crystal & space group & case & functional & remark & result \\
\hline
Ti$_2$TaC$_3$ & Immm, no. 71 & - & r2SCAN & - & average DOS within approximately ±0.2 eV of the Fermi level 0.253 states/eV per atom; unscreened plasma energy averaged over polarisation directions 5.704 eV; orientationally averaged ρλ figure of merit 10.85 10⁻¹⁶ Ω m² \\
NaAl$_2$Br$_8$ & C2/m, no. 12 & - & r²SCAN+rVV10 & - & crystal binding energy relative to isolated atoms 3.04 eV/atom; mass density 3.41 g cm⁻³ \\
C$_{12}$H$_{18}$N$_2$O$_4$ & P2$_1$, no. 4 & - & r²SCAN+rVV10 shifted to the HSE06 gap & - & refractive index for 589 nm light polarised parallel to the b-axis 1.60; n(589 nm) at 32° from c 1.66; refractive index n at 20° from [100] (λ = 589 nm) 1.68 \\
Pb$_4$CdS$_3$Se$_2$ & R3m, no. 160 & - & LAK & doubtful & electron band mass 0.28 m_e \\
NbFeP & Pnma, no. 62 & - & r2SCAN & - & Bader volume averaged over Nb sites 12.6 Å^3; Bader volume averaged over Fe sites 10.5 Å^3; Bader volume averaged over P sites 14.6 Å^3 \\
Cs$_3$BaCu$_4$(SO$_4$)$_8$ & P1, no. 1 & - & r²SCAN+U & - & mass density 3.72 g cm⁻³; decomposition energy ΔE$_d$ (compound minus competing phases) 50 meV atom⁻¹ \\
Zr$_2$Pt$_2$S$_2$Te$_3$Se$_3$ & Cm, no. 8 & - & HSE06+D3(BJ) & doubtful: it includes the strain energy of another functional's geometry & ΔH$_{mix}$ relative to ZrPtSSe$_3$ (Pm) and ZrPtSTe$_3$ (Pm) 23.48 meV atom⁻¹ \\
Ba$_2$HfSe$_4$ & I4/mmm, no. 139 & positive charge carriers (holes) & r²SCAN + SOC & The undoped crystal's own electrons and holes change the coefficient by 10 μV/K or more up to 10¹⁸ per cm³ at 600 K and up to 10¹⁹ at 900 K, and the second set's often at heavier doping and lower temperature too. Those values, of which some even have their sign reversed, hang on the gap, and on giving electrons and holes the same relaxation time. r2SCAN usually makes a gap too narrow. HSE06 gives these bands a gap of 1.12 eV & Seebeck coefficient α for a doping density of 1e+18/cm³ at 600 K 685 uV/K; Seebeck coefficient α for a doping density of 1e+19/cm³ at 600 K 505 uV/K; Seebeck coefficient α for a doping density of 1e+20/cm³ at 600 K 310 uV/K; Seebeck coefficient α for a doping density of 1e+21/cm³ at 600 K 137 uV/K \\